Computed values

With r²SCAN, we obtain for tetragonal LaYIrO5 (space group P4/m) a magnetic moment of 0.00 μB/formula unit.
Calculations on orthorhombic FeOCl (space group Pmmn) with LDA+U (remark: not the ground state) yield a magnetic moment per formula unit of 5.00 μB.
With LDA, we obtain for orthorhombic MnIr (space group Cmmm) (remark: not the ground state) a net magnetic moment of 0.95 μB per formula unit.
With r²SCAN, we obtain for rhombohedral Mg4Hf3VN8 (space group R-3m) (remark: the magnetic order is undecided) a magnetic moment per formula unit of 1.00 μB.
Calculations on trigonal LuCuTeSe (space group P3m1) with r²SCAN yield a net magnetic moment of 0.00 μB per formula unit.
Calculations on rhombohedral CsCrTe2 (space group R3m) with HSE06 (remark: other calculations of this phase find no net moment) yield a net magnetic moment of 3.0 μB per formula unit.
With r2SCAN+U, we obtain for tetragonal Mg2MoO4 (space group P4_122) a magnetic moment per formula unit of 0.00 μB.
With r²SCAN, we obtain for rhombohedral CaC6 (space group R-3m) a total magnetic moment per formula unit of 0.00 μ_B.
With r2SCAN+rVV10, we obtain for Cu19Sn16 (space group P1) a net moment of 0.00 μB/formula unit.
Calculations on tetragonal Pt4Pd6LiNi (space group I4/mmm) with r²SCAN (remark: another spin order may be lower) yield a net magnetisation of 4.24 μB per formula unit.
With vdW-DF2, we obtain for MnCoPtAl (space group F-43m) a net magnetisation of 5.0 μB per formula unit.
With r2SCAN+rVV10, we obtain for rhombohedral CoO(OH) (space group R3m) a total spin moment per formula unit of 0.00 μB.
With WC, we obtain for rhombohedral RhNi4 (space group R-3m) (remark: another spin order may be lower) a total magnetic moment per formula unit of 3.28 μB.
Calculations on orthorhombic RbMgVF6 (space group Imma) with PBE+U (remark: another spin order may be lower) yield a net magnetic moment of 2.00 μB per formula unit.
Calculations on monoclinic Ca23CrHf4O32 (space group P2/m) with r2SCAN0 (remark: the magnetic order is undecided) yield a total spin moment of 4.00 μB per formula unit.
Calculations on tetragonal Mn5Fe2Pd7 (space group P4/mmm) with HSE06 (remark: not the ground state; doubtful: the cell isn't fully relaxed) yield a net moment per formula unit of 31.30 μB.
Calculations on orthorhombic Ti2ON2 (space group Cmc2_1) with r2SCAN+rVV10 yield a total spin moment of 0.00 μB/formula unit.
Calculations on ZrSi2O6 (space group C2/c) with HSE06 yield a total magnetic moment of 0.00 μB/formula unit.
Calculations on hexagonal VCrCo2Si2 (space group P-62m) with r²SCAN yield a magnetic moment per formula unit of 0.00 μB.
Calculations on orthorhombic Hg2GeO4 (space group Fddd) with HSE06 yield a net magnetisation of 0.00 μB per formula unit.
Calculations on rhombohedral TlRhS2 (space group R-3m) with r²SCAN yield a net magnetic moment of 0.00 μB/formula unit.
Calculations on orthorhombic CrAs with rev-vdW-DF2 (remark: in its own antiferromagnetic order) yield a net moment of 0.00 μB/formula unit.
Calculations on kesterite Cu2ZnGeTe4 with r²SCAN yield a magnetic moment per formula unit of 0.00 μB.
With r²SCAN, we obtain for monoclinic CuSi4P3 (space group Cc) a net magnetic moment of 0.00 μB per formula unit.
With r²SCAN, we obtain for hexagonal ScAlO3 (space group P6_3/mmc) a net moment per formula unit of 0.00 μB.
Calculations on triclinic PtCoGa (space group P-1) with r²SCAN (remark: another spin order may be lower) yield a total magnetic moment per formula unit of 1.68 μB.
Calculations on rhombohedral Sc6CoO12 (space group R-3) with optB88-vdW (remark: another spin order may be lower) yield a total spin moment per formula unit of 3.00 μB.
With GGA-PBEsol, we obtain for FeRhO4 (space group I41md) a total magnetic moment per formula unit of 0.00 μ_B.
With SCAN+rVV10, we obtain for tetragonal Ta5VPt2 (space group P-4m2) a net moment per formula unit of 0.84 μB.
Calculations on TiP2O7 (space group Pa-3) with r²SCAN yield a total magnetic moment per formula unit of 0.00 μ_B.
Calculations on rhombohedral ScMg4 (space group R-3m) with r²SCAN yield a magnetic moment of 0.00 μB per formula unit.
With r²SCAN, we obtain for hexagonal CrP (space group P-6m2) a magnetic moment of 0.00 μB per formula unit.